Simulation summary

When ordered Ga0.4Al0.6Bi (space group I-4m2) is calculated with GGA-PBEsol, the shear modulus (Hill average) is 21.18 GPa, the Young's modulus (Hill average) is 54.49 GPa, the elastic constant C11 is 73.87 GPa, the elastic constant C12 is 21.71 GPa, the elastic constant C13 is 32.54 GPa and the elastic constant C33 is 61.28 GPa.
We ran r2SCAN+rVV10 on AgN2O6 (space group P2_1/c) and found that its electrons per atom (filled shells, Ag 4d) is 9.5, its band centre from the valence band top (filled shells, Ag 4d) is -3.10 eV, its electrons per atom (filled shells, N 2p) is 1.8, its band centre from the valence band top (filled shells, N 2p) is -8.53 eV, its electrons per atom (filled shells, O 2p) is 4.4 and its band centre from the valence band top (filled shells, O 2p) is -4.10 eV.
When ThCe2K3Se6 (space group C2/m) is calculated with r2SCAN+rVV10, the formation energy is -1.9 eV per atom.
When MgPtO3 (space group P6322) is calculated with GGA-PBEsol (remark: doubtful), the mean electron effective mass is 1.30 electron masses.
We ran r²SCAN on CuNi6Mo (space group P4/mmm) and found that its electrons per atom (filled shells, Mo 4d) is 5.4, its band centre from the Fermi level (filled shells, Mo 4d) is -3.71 eV, its electrons per atom (filled shells, Ni 3d) is 8.8, its band centre from the Fermi level (filled shells, Ni 3d) is -2.06 eV, its electrons per atom (filled shells, Cu 3d) is 9.8 and its band centre from the Fermi level (filled shells, Cu 3d) is -2.73 eV.
When IrSr3Rb3O8 (space group R-3m) is calculated with r²SCAN, the electrons per atom (filled shells, Rb 4p) is 5.9, the band centre from the Fermi level (filled shells, Rb 4p) is -10.19 eV, the electrons per atom (filled shells, Ir 5d) is 5.9, the band centre from the Fermi level (filled shells, Ir 5d) is -5.36 eV, the electrons per atom (filled shells, O 2p) is 5.1 and the band centre from the Fermi level (filled shells, O 2p) is -1.93 eV.
When Pt5IrWTa (space group Amm2) is calculated with r²SCAN, the volume is 15 Å³ per atom.
When Al2Mg3Ba (space group C2/m) is calculated with r²SCAN, the bulk modulus is 37 GPa.
When W2CoLa2Sr2O12 (space group R-3m) is calculated with r2SCAN+U (remark: has imaginary modes; without LO-TO splitting), the highest zone-center phonon frequency is 869 cm⁻¹.
We ran r²SCAN on Ni2TaB2 (space group Cmc2_1) and found that its reflectance (450 nm) is 48 %, its reflectance (550 nm) is 52 %, its reflectance (633 nm) is 56 % and its reflectance (650 nm) is 57 %.
When Co4NiTa (space group F-43m) is calculated with r²SCAN (remark: doubtful), the lowest optical phonon at the zone centre (negative if imaginary) is 94.16 cm⁻¹.
When La8SnGe5 (space group I-4) is calculated with r²SCAN, the elastic constant (C16) is -2.5 GPa.
When Fe3PtAs8 (space group P2/m) is calculated with r²SCAN, the electrons per atom (filled shells, As 4p) is 3.4 and the band centre from the Fermi level (filled shells, As 4p) is -3.73 eV.
We ran r2SCAN+rVV10 on Bi2In6Pt (space group P-62m) and found that its reflectance (450 nm) is 72 %, its reflectance (550 nm) is 75 %, its reflectance (633 nm) is 73 % and its reflectance (650 nm) is 72 %.
We ran r2SCAN+rVV10 on the Cu2ZnSnSe4 (100)/Na2O (110) interface and found that its work of separation is 0.693 J/m², its shortest distance across is 1.86 Å and its interface dipole is 1.74 eV.
We ran r²SCAN on Al2PtZr2 (space group P4/mbm) and found that its nearest neighbours (Pt–Al) is 2.50 Å and its nearest neighbours (Zr–Al) is 2.79 Å.
We ran HSE06 with spin–orbit coupling on mobile electrons in AlSrB3O7 (space group Cmme) and found that its Seebeck coefficient at 600 K (doping 1e+18 per cm³) is -549 μV/K, its Seebeck coefficient at 600 K (doping 1e+19 per cm³) is -352 μV/K, its Seebeck coefficient at 600 K (doping 1e+20 per cm³) is -170 μV/K and its Seebeck coefficient at 600 K (doping 1e+21 per cm³) is -58 μV/K.
We ran r²SCAN on Zn3Cu2Zr3 (space group P-62m) and found that its calculated band gap is 0.0 eV.
When PaFeCsO5 (space group C2/c) is calculated with r2SCAN+U shifted to the HSE06 gap, the calculated onset above band gap is 0.03 eV, the onset of direct absorption at 10 per μm is 1.99 eV, the direct absorption at 589 nm is 18 per μm and the efficiency of an ideal solar cell 0.5 μm thick by direct absorption is 27.9 %.
We ran r²SCAN on Sn3Ca5Sr2N2 (space group Cmmm) and found that its sunlight absorbed by an opaque piece is 62 %, its daylight through a 10 nm film is 35 %, its width of hyperbolic range is 0.00 eV and its mean interband ε2 from 800 to 2500 nm is 6.6.
When Mo2CSi (space group Imm2) is calculated with GGA-PBEsol, the lowest optical phonon at the zone centre (negative if imaginary) is 171.8 cm⁻¹.
When Sn5Ba4Ge2 (space group P2/m) is calculated with r²SCAN, the formation energy is -0.6 eV per atom.
We ran r²SCAN on GaScLa2O6 (space group P2_1/c) and found that its hole Frohlich coupling is 3.00, its hole polaron binding is 214 meV, its hole polaron mass is 2.5 m_e and its mean longitudinal polar phonon is 68 meV.
We ran r²SCAN on Co13La6Sb (space group I4/mcm) and found that its log moment slope with log volume is 0.57 and its hydrostatic bulk modulus is 78.9 GPa.
When BaSeS2 (space group P-42_1m) is calculated with r2SCAN+rVV10 and r2SCAN, the elastic constant (C11) is 73.7 GPa, the elastic constant (C12) is 37.0 GPa, the elastic constant (C13) is 22.0 GPa, the elastic constant (C33) is 67.8 GPa, the elastic constant (C44) is 29.4 GPa and the elastic constant (C66) is 39.4 GPa.
When a vacancy of Cu next to a vacancy of O in Cu2O (space group Pn-3m) is calculated with HSE06 (remark: the host may rearrange around v_Cu(0)), the binding energy (positive if they attract) (v_Cu(0) + v_O(0) → v_Cu–v_O(0)) is -0.08 eV.
We ran r2SCAN+rVV10 on C14H15N3OS2 (space group P-1) and found that its energy above hull is 184 meV/atom, its cohesive energy is 4.85 eV/atom and its density is 1.52 g/cm³.
We ran HSE06 on Cr7(PO4)6 (space group P-1) and found that its sizes of the largest moments within atomic spheres (Cr) is 3.14 μB.
We ran r2SCAN+rVV10 on La6As3TeSe2 (space group C2/m) and found that its interband ε2 (3 eV) is 4.9 and its interband ε2 (5 eV) is 7.9.
We ran r²SCAN on InIr2La6 (space group C2/m) and found that its permittivity at 633 nm (ε1) is -3.5 and its permittivity at 633 nm (ε2) is 19.
We ran r2SCAN+U on MnMgKF6 (space group Cccm) and found that its largest atomic moment is 3.31 μB, its magnetisation is 0.00 T and its lead of parallel spins over the best other order is -4 meV per magnetic atom.
When the Pt (110)/Ti2N (111) interface, fit 3 is calculated with r2SCAN+rVV10, the work of separation is 5.62 J/m², the shortest distance across is 2.21 Å and the contact potential is 1.07 eV.